FePtSi2 (P2_1/c, #14), double counting: fixed, bands: pbesol, kelvin: 600 by PBEsol+DMFT at 600 K with a fixed double counting -> spectral weight on magnetic ions normalised to the total at the poorer edge of the DMFT energy gap, assigned 0 if there is no gap or a broad band sets it 0.00 %
Co5Al4 (I4/mmm, #139), double counting: fixed, bands: pbesol, kelvin: 600 by PBEsol+DMFT at 600 K with a fixed double counting -> spectral weight on magnetic ions normalised to the total at the poorer edge of the DMFT energy gap, assigned 0 if there is no gap or a broad band sets it 0.00 %